With r²SCAN+D4, we obtain for rock salt cobalt monoxide in Fm-3m (remark: in its own antiferromagnetic order) a magnetic moment per formula unit of 0.00 μB.
With r²SCAN+rVV10, we obtain for CsK2P11 in R32 a net magnetic moment of 0.00 μB per formula unit.
Calculations on NaGaO2 in Pna21 with r²SCAN+rVV10 yield a net moment of 0.00 μB/formula unit.
With r²SCAN0, we obtain for Cl4O4Sc3V in Fmm2 (remark: another spin order may be lower) a magnetic moment of 2.00 μB/formula unit.
With HSE, we obtain for Ba2NiO6U in Fm-3m a net moment of 0.00 μB/formula unit.
With r²SCAN, we obtain for Al2CoIr in P4/mmm a net magnetic moment of 0.42 μB per formula unit.
Calculations on AuGdSnTe3 in Cmcm with r²SCAN+rVV10 yield a total magnetic moment of 0.00 μB/formula unit.
Calculations on Cr2MoCo in Fm-3m with SCAN+rVV10 (remark: doubtful; another spin order may be lower) yield a net moment per formula unit of 3.38 μB.
With r²SCAN, we obtain for KSe4Ta2 in Imm2 a magnetic moment of 0.00 μB per formula unit.
With r²SCAN-L, we obtain for Mn2Co4GeSb in P4/mmm (remark: another spin order may be lower) a total spin moment of 11.00 μB/formula unit.
Calculations on CuPdS2 in Pmna with r²SCAN yield a magnetic moment of 0.00 μB/formula unit.
With r²SCAN, we obtain for Na2ZnSiO4 in Pc a magnetic moment of 0.00 μB per formula unit.